DFT results

- λ-LaBO3: r2SCAN unit cell volume (20 atoms) 248.0 Å³
- NaBiO3 in R3c: LDA unit cell volume (hexagonal axes, Z = 6) 394.5 Å³
- RbKCuBr4 in P2_1: r2SCAN+rVV10 unit cell volume (14 atoms) 453.2 Å³
- HfPdSi in Pnma: r2SCAN unit cell volume 192.2 Å³, number of atoms in the cell 12, volume per atom 16.02 Å³
- InGaTe2S in Cm: MACE-MPA-0+D3(BJ) (machine-learned potential) unit cell volume (Z = 4) 564.9 Å³, volume per atom 28.25 Å³
- BaFe2S4 in I4/m: LDA unit cell volume 261.0 Å³, number of formula units Z 2, volume per atom 18.64 Å³
- TiTaNbMo6 in Fmm2: r2SCAN unit cell volume (Z = 4) 580.3 Å³, volume per atom 16.12 Å³
- In4BAs2PSb2 in Cm: HSEsol unit cell volume (20 atoms) 518.3 Å³
- Ca2RhSi in Amm2: OFR2 unit cell volume 189.0 Å³, number of formula units Z 2
- NiPtAl2 in P4/mmm: r2SCAN unit cell volume 52.28 Å³, number of formula units Z 1
- Nb2Ni3RhAl6 in I4mm: r2SCAN unit cell volume (24 atoms) 327.2 Å³, volume per atom 13.63 Å³
- TiW2Pt in Ama2: r2SCAN+SOC unit cell volume (Z = 4) 250.3 Å³